{"compound": "MgHgZn₂Se₄", "space_group": "I4̄2m, no. 121", "system": "Se monovacancy", "method": "DD-RSH-CAM", "transition level (2+/0) above Ev [eV]": 1.24, "transition level (2+/0) below Ec [eV]": 1.29}
{"compound": "SrSnSe2", "space_group": "R-3m", "method": "r2SCAN+rVV10", "enthalpy of formation [eV atom⁻¹]": -1.4}